MgSi₂P₂Cl₂ (R3̄m); r2SCAN+rVV10; net magnetic moment: 0.00 μB/formula unit
MnCdS₂ (Cm); SCAN; net magnetic moment: 0.00 μB/formula unit